DFT results

Formula & Symmetry & Theory & Density of states within about 0.4 eV of the Fermi level [states/eV per atom] \\
\hline
Ni7AuSn8 & P-3m1, No. 164 & WC & 0.484 \\